Calculated properties

HSE06 gives orthorhombic RbCu2I3 in Pnma, orthorhombic a unit cell volume of 869.6 Å³ and a number of formula units Z of 4.
PBE predicts that In5AlN2Sb4 in P3m1 has a unit cell volume (12 atoms) of 336.3 Å³ and a volume per atom of 28.03 Å³.
vdW-DF-cx predicts that monoclinic Au4Ag2Bi3 in C2/m, monoclinic has a unit cell volume (18 atoms) of 393.2 Å³ and a volume per atom of 21.84 Å³.
PBEsol gives trigonal NaRhS2 in P-3m1, trigonal a unit cell volume (Z = 1) of 70.15 Å³.